We ran hybrid DFT (HSE06) on RbAuBr3 in No. 12 and found that its calculated band gap is 0.85 eV.
We ran DFT (r2SCAN) on K2TeSe2 in No. 36 and found that its energy of formation is -0.97 eV/atom.